Computed values

Task: estimate the r2SCAN result for orthorhombic perovskite NaNiF₃ (element: Na).
Answer: energy above rivals once emptied of Na 17 meV per atom